Calculated properties

When NiTh2N in Cmcm, No. 63 is calculated with LDA, the cell volume is 296.5 Å³ and the number of atoms in the cell is 16.

When ScMnCl6 in C2, No. 5 is calculated with r2SCAN+U, the volume of the unit cell is 421.8 Å³ and the number of atoms in the cell is 16.

We ran r2SCAN on Bi2SnCaO8 in Cmmm, No. 65 and found that its volume of the conventional unit cell (Z = 2) is 327.8 Å³ and its volume per atom is 13.66 Å³.

We ran PBEsol on ordered Na0.5Li0.5MgF3 in Amm2, No. 38 and found that its unit cell volume is 209.4 Å³ and its number of atoms in the cell is 20.

When Zr3Ag2La2O10 in I4/mmm, No. 139 is calculated with MACE-MPA-0+D3(BJ) (machine-learned potential), the conventional cell volume is 500.4 Å³ and the number of atoms in the cell is 34.

We ran r2SCAN on TaMo in Pm-3m and found that its volume of the conventional unit cell is 33.24 Å³ and its number of atoms in the cell is 2.

We ran PBEsol on GaInNSb in R3m, No. 160 and found that its unit cell volume (hexagonal axes, Z = 3) is 257.4 Å³.

We ran PET-MAD-S 1.6 (machine-learned potential) on SnAu2SrSeS3 in P1, No. 1 and found that its unit cell volume is 213.5 Å³ and its number of atoms in the cell is 8.